Calculated properties

1. barium vanadium nitride (BaVN2) (space group Cmce): r2SCAN+SOC (remark: The undoped crystal's own electrons and holes change the coefficient by 10 μV/K or more up to 10¹⁸ per cm³ at 300 K, up to 10²⁰ at 600 K and up to 10²¹ at 900 K, and the second set's often at heavier doping and lower temperature too. Those values, of which some even have their sign reversed, hang on the gap, and on giving electrons and holes the same relaxation time. r2SCAN usually makes a gap too narrow) intrinsic Seebeck coefficient along the c axis at 300 K 76 uV/K, intrinsic Seebeck coefficient along the c axis at 600 K 19 uV/K, intrinsic Seebeck coefficient along the c axis at 900 K 3 uV/K
2. gallium aluminum antimonide (Ga2AlSb3) (space group I-4m2): HSE06+SOC thermopower S (undoped, a direction, 600 K) -420 uV/K, thermopower S (undoped, a direction, 900 K) -299 uV/K, intrinsic Seebeck coefficient along the c axis at 600 K -274 uV/K, intrinsic Seebeck coefficient along the c axis at 900 K -182 uV/K